Ti$_{2}$NbGe$_{2}$ in P4/mbm, no. 127 by r2SCAN -> total spin moment 0.00 μB per formula unit
LiMgSCl in Pmn2$_{1}$, no. 31 by r2SCAN -> total spin moment 0.00 μB per formula unit
fluorite-type AuIn$_{2}$ by PBEsol -> total spin moment 0.00 μB per formula unit
Hf$_{2}$Nb$_{3}$Si$_{4}$ in P4$_{1}$2$_{1}$2, no. 92 by r2SCAN -> total spin moment 0.00 μB per formula unit
Ba$_{3}$Al$_{2}$N$_{4}$ in Pnna, no. 52 by HSE06 -> total spin moment 0.00 μB per formula unit
B$_{3}$NO$_{6}$ in P1, no. 1 by r2SCAN -> total spin moment 0.00 μB per formula unit
Dy$_{3}$Sc$_{2}$S$_{7}$ in C2/m, no. 12 by r2SCAN (remark: 4f moments left out) -> total spin moment 0.00 μB per formula unit
Fe$_{4}$Ni$_{3}$ in P$\bar{1}$, no. 2 by r2SCAN -> total spin moment 13.36 μB per formula unit
NbO$_{2}$(NO$_{3}$) in P2$_{1}$/m, no. 11 by r2SCAN+rVV10 -> total spin moment 0.00 μB per formula unit
HfSiO4 in P6422 by PBE -> total spin moment 0.00 μB per formula unit
SrGd$_{2}$Al$_{2}$O$_{7}$ in I4/mmm, no. 139 by PBE+U (remark: other calculations of this phase find no net moment) -> total spin moment 14.00 μB per formula unit
YbAsO$_{4}$ (ytterbium arsenate) in I4$_{1}$/amd, no. 141 by r2SCAN -> total spin moment 0.00 μB per formula unit
BiCr(SeO3)3 in P212121 by r2SCAN+U -> total spin moment 0.00 μB per formula unit
CuCd$_{2}$O$_{2}$Cl$_{2}$ in I4/mmm, no. 139 by r2SCAN+rVV10 -> total spin moment 0.00 μB per formula unit
Ni2P in P-62m by optB86b-vdW -> total spin moment 0.00 μB per formula unit
Sr$_{2}$CuF$_{6}$ in Cmce, no. 64 by PBEsol (remark: the magnetic order is undecided) -> total spin moment 1.00 μB per formula unit
NbCo$_{2}$Pb in Fm$\bar{3}$m, no. 225 by r2SCAN (remark: another spin order may be lower) -> total spin moment 3.00 μB per formula unit
NiIr$_{3}$ in Pm$\bar{3}$m, no. 221 by rSCAN -> total spin moment 2.23 μB per formula unit
BaBi2Nb2O9 in I4/mmm by HSE06 -> total spin moment 0.00 μB per formula unit
Sr$_{3}$Cu$_{2}$Sc$_{2}$O$_{5}$S$_{2}$ in I4/mmm, no. 139 by r2SCAN+rVV10 -> total spin moment 0.00 μB per formula unit
Sc$_{2}$GeTe$_{4}$ in R$\bar{3}$m, no. 166 by HSE06 -> total spin moment 0.00 μB per formula unit
LaNiO$_{3}$ in Pnma, no. 62 by r2SCAN+U -> total spin moment 1.0 μB per formula unit
CdI2-type iridium ditelluride by rev-vdW-DF2 -> total spin moment 0.00 μB per formula unit
VSn$_{3}$S$_{3}$Se$_{5}$ in Pm, no. 6 by rVV10 (remark: another spin order may be lower) -> total spin moment 0.73 μB per formula unit